Computed values

a (001)-oriented intermetallic Hf2MoTl surface (space group P4/mmm) was studied in r2SCAN (remark: on the Hf side of (001), next to Hf), where its barrier to splitting adsorbed NH3 in r2SCAN equals 0.75 eV and its transition-state energy for splitting NH3 in r2SCAN equals -0.265 eV.